Computed values

Calculations on RbTl(SeH)2 (I4/m) with r2SCAN+rVV10 yield an electron mass (in the ab plane) of 0.26 m_e and an electron mass (along c) of 0.25 m_e.

Calculations on SrCuTeO5 (C2/c) with DFT (r2SCAN) yield an electron mass (at 18° from a) of 3.1 m_e, an electron mass (along b) of 7.0 m_e and an electron mass (at 18° from the normal to the ab plane) of 10 m_e.

With r2SCAN+rVV10, we obtain for AlPoCl (Pnnm) an electron mass (along c) of 0.15 m_e, an electron mass (along a) of 0.46 m_e and an electron mass (along b) of 0.68 m_e.

With r2SCAN+rVV10, we obtain for C6H6N2O2 (P21/c) an electron mass (normal to the bc plane) of 0.61 m_e, an electron mass (along c) of 3.6 m_e and an electron mass (along b) of 11 m_e.

With DFT (r2SCAN), we obtain for EuTiSiO5 (C2/c) an electron mass (at 3° from c) of 1.7 m_e, an electron mass (along b) of 7.0 m_e and an electron mass (at 3° from the normal to the bc plane) of 11 m_e.

With r2SCAN+rVV10, we obtain for CaIn2As2 (calcium indium arsenide) (P6_3/mmc) an electron mass (in the ab plane) of 0.11 m_e and an electron mass (along c) of 0.051 m_e.

Calculations on Fr3VOF5 (I4mm) with r2SCAN+U yield an electron mass (in the ab plane) of 6.0 m_e and an electron mass (along c) of 5.4 m_e.

With DFT (r2SCAN), we obtain for LaTiO2N (P2_1) an electron mass (along a) of 0.65 m_e and an electron mass (along b) of 0.67 m_e.

Calculations on InAlTe3 (Cc) with r2SCAN+rVV10 yield an electron mass (along [101]) of 0.20 m_e, an electron mass (along [10−1]) of 0.36 m_e and an electron mass (along b) of 0.42 m_e.

With DFT (r2SCAN), we obtain for Rb3LiPtO4 (rubidium lithium platinum oxide) (C2/c) an electron mass (at 3° from a) of 44 m_e and an electron mass (along b) of 49 m_e.

With DFT (r2SCAN), we obtain for FrRa2Nb3O10 (P4/mmm) an electron mass (in the ab plane) of 0.31 m_e.

With r2SCAN+U, we obtain for tetragonal perovskite KCrF3 an electron mass (in the ab plane) of 11 m_e and an electron mass (along c) of 1.3 m_e.

Calculations on BeTe (beryllium telluride) (P4_2/mnm) with DFT (r2SCAN) yield an electron mass (in the ab plane) of 0.41 m_e and an electron mass (along c) of 0.49 m_e.

With r2SCAN+rVV10, we obtain for RbGdMnS3 (rubidium gadolinium manganese sulfide) (Cmcm) an electron mass (along c) of 1.8 m_e, an electron mass (along a) of 2.5 m_e and an electron mass (along b) of 20 m_e.

Calculations on Rb2BiNpS4 (P2/m) with r2SCAN+rVV10 yield an electron mass (along b) of 0.24 m_e, an electron mass (at 5° from the normal to the bc plane) of 0.90 m_e and an electron mass (at 5° from c) of 2.2 m_e.

With r2SCAN+rVV10, we obtain for Gd2O2BrCl (P4mm) an electron mass (in the ab plane) of 2.3 m_e and an electron mass (along c) of 18 m_e.

Calculations on Ca2ZnZrS5 (calcium zinc zirconium sulfide) (Cmc2_1) with DFT (r2SCAN) yield an electron mass (along a) of 0.24 m_e, an electron mass (along c) of 1.5 m_e and an electron mass (along b) of 9.9 m_e.

With r2SCAN+rVV10, we obtain for Na2NpTe3 (C2/m) an electron mass (at 5° from a) of 30 m_e.

With DFT (r2SCAN), we obtain for Ca2BiSbO6 (R-3) an electron mass (in the ab plane) of 0.63 m_e and an electron mass (along c) of 0.60 m_e.

Calculations on Na7Fe3O8 (sodium iron oxide) (P-1) with r2SCAN+U yield an electron mass (at 20° from b) of 0.57 m_e, an electron mass (at 19° from the normal to the ab plane) of 0.67 m_e and an electron mass (at 17° from the normal to the bc plane) of 0.72 m_e.

Calculations on NaSb5O8 (P-1) with DFT (r2SCAN) yield an electron mass (at 15° from [110]) of 0.93 m_e, an electron mass (at 19° from [1−1−1]) of 2.2 m_e and an electron mass (at 8° from [01−1]) of 7.0 m_e.

With DFT (r2SCAN), we obtain for Cd2OS (I-42d) an electron mass (in the ab plane) of 0.13 m_e and an electron mass (along c) of 0.11 m_e.

With DFT (r2SCAN), we obtain for Pb6B10O21 (P-1) an electron mass (at 8° from a) of 0.80 m_e, an electron mass (at 8° from the normal to the ac plane) of 1.5 m_e and an electron mass (normal to the ab plane) of 28 m_e.

Calculations on SnCl2F2 (P-1) with r2SCAN+rVV10 yield an electron mass (at 15° from [110]) of 0.50 m_e, an electron mass (at 5° from the normal to the ab plane) of 0.86 m_e and an electron mass (at 10° from [1−10]) of 1.1 m_e.

Calculations on CsMnPuCl6 (P312) with r2SCAN+U+rVV10 yield an electron mass (in the ab plane) of 28 m_e.

Calculations on BaDy2Te4 (Pnma) with r2SCAN+rVV10 yield an electron mass (along b) of 0.23 m_e, an electron mass (along c) of 0.60 m_e and an electron mass (along a) of 1.0 m_e.

Calculations on Eu2CuGe4O12 (P-1) with DFT (r2SCAN) yield an electron mass (at 10° from c) of 32 m_e.

Calculations on Li3MoO4 (lithium molybdenum oxide) (Pmmn) with r2SCAN+U yield an electron mass (along a) of 0.75 m_e and an electron mass (along b) of 2.7 m_e.

Calculations on CeSnAsN (R-3m) with r2SCAN+rVV10 yield an electron mass (in the ab plane) of 17 m_e and an electron mass (along c) of 19 m_e.

With r2SCAN+rVV10, we obtain for P2S7 (P-1) an electron mass (at 8° from the normal to the bc plane) of 0.85 m_e, an electron mass (at 8° from b) of 1.9 m_e and an electron mass (at 2° from the normal to the ab plane) of 32 m_e.

With DFT (r2SCAN), we obtain for Eu2O2(CO3) (Cmcm) an electron mass (along c) of 8.3 m_e, an electron mass (along b) of 10 m_e and an electron mass (along a) of 15 m_e.

With r2SCAN+rVV10, we obtain for WMo2Te4Se2 (P3m1) an electron mass (in the ab plane) of 0.46 m_e.